Calculations on a film of Fm3̄m CdF₂(111) on P3̄m1 SrMg₂As₂(0001) with r²SCAN+rVV10 with HSE06 band edges yield a valence band lineup (CdF₂ measured from SrMg₂As₂) of -4.54 eV and a conduction band lineup (CdF₂ measured from SrMg₂As₂) of -1.18 eV.

Calculations on R-3m LaCuO2(01-12) on F-43m LiAlSi(100) with r²SCAN+rVV10 with HSE06 band edges yield a valence band lineup (LaCuO₂ measured from LiAlSi) of -2.60 eV and a conduction band lineup (LaCuO₂ measured from LiAlSi) of 0.76 eV.

With r²SCAN+rVV10 with HSE06 band edges, we obtain for Fd-3m Y2Ti2O7(100) on P2/c ScTaO4(010) a valence band lineup (Y₂Ti₂O₇ measured from ScTaO₄) of -0.61 eV and a conduction band lineup (Y₂Ti₂O₇ measured from ScTaO₄) of -1.90 eV.

Calculations on P4/nmm NdSF(001) on Fm-3m Ar(100) with r²SCAN+rVV10 with HSE06 band edges (remark: 4f levels left out) yield a valence band lineup (NdSF measured from Ar) of 4.68 eV and a conduction band lineup (NdSF measured from Ar) of -3.68 eV.

Calculations on a film of Pmn2₁ Cu₃AsS₄(110) on P4/nmm BaHBr(001) with r²SCAN+rVV10 with HSE06 band edges yield a valence band lineup (Cu₃AsS₄ measured from BaHBr) of 0.94 eV and a conduction band lineup (Cu₃AsS₄ measured from BaHBr) of -2.17 eV.

With r²SCAN+rVV10 with HSE06 band edges, we obtain for a film of C2/m Al₂O₃(100) on P6₃/mmc MgMoN₂(101̄2) a valence band lineup (Al₂O₃ measured from MgMoN₂) of -3.34 eV and a conduction band lineup (Al₂O₃ measured from MgMoN₂) of 2.02 eV.

Calculations on a film of P4̄m2 InGaAs₂(112) [zincblende (110)] on P3̄m1 CaMg₂N₂(101̄1) with r²SCAN+rVV10 with HSE06 band edges yield a valence band lineup (InGaAs₂ measured from CaMg₂N₂) of 0.38 eV and a conduction band lineup (InGaAs₂ measured from CaMg₂N₂) of -2.37 eV.

With r²SCAN+rVV10 with HSE06 band edges, we obtain for P63mc BeO(10-10) on P21/c La2Si2O7(001) a valence band lineup (BeO measured from La₂Si₂O₇) of 0.136 eV and a conduction band lineup (BeO measured from La₂Si₂O₇) of 2.78 eV.

Calculations on a film of F4̄3m AlP(110) on Fd3̄m Si(110) with r²SCAN+rVV10 yield a valence band lineup (AlP measured from Si) of -1.09 eV. As measured, the interface of AlP with Si has a valence band offset of 1.35 eV (Si's edge is the higher).

With r²SCAN+rVV10 with HSE06 band edges, we obtain for F-43m CdSe(110) on P21/c SrBiO3(10-1) a valence band lineup (CdSe measured from SrBiO₃) of 0.482 eV and a conduction band lineup (CdSe measured from SrBiO₃) of 0.782 eV.

With r²SCAN+rVV10 with HSE06 band edges, we obtain for a film of Fm3̄m K₂O(111) on R3̄m RbTmO₂(101̄4) (remark: 4f levels left out) a valence band lineup (K₂O measured from RbTmO₂) of 1.78 eV and a conduction band lineup (K₂O measured from RbTmO₂) of -0.125 eV.

With r²SCAN+rVV10 with HSE06 band edges, we obtain for a film of Fm3̄m NdN(100) on Fm3̄m SrSe(100) (remark: 4f levels left out) a valence band lineup (NdN measured from SrSe) of 1.95 eV and a conduction band lineup (NdN measured from SrSe) of -0.50 eV.

With r²SCAN+rVV10 with HSE06 band edges, we obtain for a film of Pm3̄m Na₃OCl(110) on F4̄3m BeTe(110) a valence band lineup (Na₃OCl measured from BeTe) of 0.670 eV and a conduction band lineup (Na₃OCl measured from BeTe) of 1.95 eV.

With r²SCAN+rVV10 with HSE06 band edges, we obtain for a film of P6₃/mmc WSe₂(0001) on Pmc2₁ AlGaN₂(100) [wurtzite (11-20)] a valence band lineup (WSe₂ measured from AlGaN₂) of 1.62 eV and a conduction band lineup (WSe₂ measured from AlGaN₂) of -1.35 eV.

With r²SCAN+rVV10 with HSE06 band edges, we obtain for a film of Fm3̄m Na₂Se(111) on P6₃/mmc WSe₂(0001) a valence band lineup (Na₂Se measured from WSe₂) of -0.0539 eV and a conduction band lineup (Na₂Se measured from WSe₂) of 1.48 eV.

Calculations on a film of Pa3̄ SrN₂O₆(110) on C2/m Zn₂V₂O₇(021) with r²SCAN+rVV10 with HSE06 band edges yield a valence band lineup (SrN₂O₆ measured from Zn₂V₂O₇) of -1.25 eV and a conduction band lineup (SrN₂O₆ measured from Zn₂V₂O₇) of 1.08 eV.

Calculations on a film of Pnma PbCl₂(101) on I4̄2d AgInSe₂(110) with r²SCAN+rVV10 with HSE06 band edges yield a valence band lineup (PbCl₂ measured from AgInSe₂) of -2.41 eV.

Calculations on P42/mmc PtS(101) on P63/mmc InSe(0001) with r²SCAN+rVV10 with HSE06 band edges yield a valence band lineup (PtS measured from InSe) of -0.188 eV and a conduction band lineup (PtS measured from InSe) of 0.257 eV.

Calculations on a film of Fm3̄m SrSe(100) on P4̄m2 InGaAs₂(100) [zincblende (110)] with r²SCAN+rVV10 with HSE06 band edges yield a valence band lineup (SrSe measured from InGaAs₂) of -1.17 eV and a conduction band lineup (SrSe measured from InGaAs₂) of 1.21 eV.

Calculations on a film of P3₁21 Te(101̄0) on P2₁2₁2₁ BaSiO₃(001) with r²SCAN+rVV10 with HSE06 band edges yield a valence band lineup (Te measured from BaSiO₃) of 2.19 eV and a conduction band lineup (Te measured from BaSiO₃) of -3.86 eV.

Calculations on a film of P6₃/mmc SrIn₂P₂(101̄0) on Pm3̄m SrZrO₃(110) with r²SCAN+rVV10 with HSE06 band edges yield a valence band lineup (SrIn₂P₂ measured from SrZrO₃) of 4.03 eV and a conduction band lineup (SrIn₂P₂ measured from SrZrO₃) of 0.18 eV.

With r²SCAN+rVV10 with HSE06 band edges, we obtain for a film of Cmc2₁ Mg₂PN₃(100) on P4₂/mnm SnO₂(101) a valence band lineup (Mg₂PN₃ measured from SnO₂) of 1.01 eV and a conduction band lineup (Mg₂PN₃ measured from SnO₂) of 3.30 eV.

With r²SCAN+rVV10 with dielectric-dependent hybrid r²SCAN band edges, we obtain for a film of F4̄3m CuBr(110) on F4̄3m AlP(110) (remark: not checked against measurements) a valence band lineup (CuBr measured from AlP) of -0.07 eV and a conduction band lineup (CuBr measured from AlP) of 0.05 eV.

With r²SCAN+rVV10 with HSE06 band edges, we obtain for a film of C2/c YNbO₄(221̄) on P6₃/mmc GaSe(0001) a valence band lineup (YNbO₄ measured from GaSe) of -2.60 eV and a conduction band lineup (YNbO₄ measured from GaSe) of 0.785 eV.

Calculations on a film of P4̄m2 Ga₂AsP(100) [zincblende (110)] on P4₂/mnm SnO₂(110) with r²SCAN+rVV10 with HSE06 band edges yield a valence band lineup (Ga₂AsP measured from SnO₂) of 2.74 eV and a conduction band lineup (Ga₂AsP measured from SnO₂) of 1.64 eV.

With r²SCAN+rVV10 with HSE06 band edges, we obtain for a film of R3̄m RbTmS₂(0001) on R3̄m Bi₂Se₃(0001) (remark: 4f levels left out) a valence band lineup (RbTmS₂ measured from Bi₂Se₃) of 0.864 eV and a conduction band lineup (RbTmS₂ measured from Bi₂Se₃) of 3.83 eV.

Calculations on a film of P2₁/m TiS₃(001) on P3̄m1 AgScSe₂(101̄0) with r²SCAN+rVV10 with HSE06 band edges yield a valence band lineup (TiS₃ measured from AgScSe₂) of -0.07 eV and a conduction band lineup (TiS₃ measured from AgScSe₂) of -0.33 eV.

With r²SCAN+rVV10 with dielectric-dependent hybrid r²SCAN band edges, we obtain for a film of F4̄3m CuI(100) on F4̄3m CdS(100), fit 2 (remark: not checked against measurements) a valence band lineup (CuI measured from CdS) of 1.74 eV and a conduction band lineup (CuI measured from CdS) of 2.08 eV.

With r²SCAN+rVV10 with HSE06 band edges, we obtain for a film of F4̄3m CdTe(100) on P4₂/mnm MgF₂(100), fit 2 a valence band lineup (CdTe measured from MgF₂) of 5.94 eV and a conduction band lineup (CdTe measured from MgF₂) of -2.40 eV.

Calculations on a film of P3₁21 BaZnO₂(011̄2) on F4̄3m CuI(110) with r²SCAN+rVV10 with HSE06 band edges yield a valence band lineup (BaZnO₂ measured from CuI) of -1.13 eV and a conduction band lineup (BaZnO₂ measured from CuI) of 0.30 eV.

With r²SCAN+rVV10 with HSE06 band edges, we obtain for P63/mmc WSe2(0001) on R-3m CuAlO2(01-12) a valence band lineup (WSe₂ measured from CuAlO₂) of 0.68 eV and a conduction band lineup (WSe₂ measured from CuAlO₂) of -1.40 eV.

Calculations on a film of F4̄3m ZnSe(110) on Fm3̄m CeO₂(110) with r²SCAN+rVV10 with HSE06 band edges yield a valence band lineup (ZnSe measured from CeO₂) of 2.26 eV and a conduction band lineup (ZnSe measured from CeO₂) of 1.13 eV.